First-principles data

* Ca2RuZn2 (Immm): r2SCAN ΔHf -0.14 eV atom⁻¹
* Ba3Ti2O6 (I4/mmm): r2SCAN+U ΔHf -3.09 eV atom⁻¹
* Cd5STe4 (R3m): r2SCAN ΔHf -0.59 eV atom⁻¹
* Ca2RhSn2 (C2/m): r2SCAN ΔHf -0.74 eV atom⁻¹